Computed values

Within SCAN+rVV10, cerium zinc nitride (Ce3ZnN) (space group P4/mmm) is found to have a volume of the conventional unit cell (5 atoms) of 103.3 Å³.
lead cadmium telluride (PbCd2Te3) (space group Pmn21) was studied in hybrid DFT (HSE06), where its volume of the conventional unit cell equals 465.5 Å³ and its number of atoms in the cell equals 12.
vanadium bismuth antimonide (V6BiSb) (space group P-6m2) was studied in PET-OMat-S (machine-learned potential), where its volume of the conventional unit cell equals 128.5 Å³ and its number of formula units Z equals 1.
Within DFT (r2SCAN), titanium nitride (Ti15N2) (space group P-1) is found to have a volume of the conventional unit cell (Z = 1) of 267.4 Å³ and a volume per atom of 15.73 Å³.
zirconium germanide (Zr2Ge) (space group P-62m) was studied in DFT (r2SCAN), where its volume of the conventional unit cell equals 183.2 Å³ and its number of formula units Z equals 3.
Within DFT (r2SCAN), LiScTl (space group P-6m2) is found to have a volume of the conventional unit cell of 185.7 Å³ and a number of formula units Z of 3.
Cs5KAsI3 (space group P3m1) was studied in DFT (r2SCAN), where its volume of the conventional unit cell (Z = 1) equals 625.5 Å³ and its volume per atom equals 62.55 Å³.
Nb5Al2C3 (space group R-3m) was studied in DFT (PBE), where its volume of the conventional unit cell (hexagonal axes, 30 atoms) equals 423.2 Å³.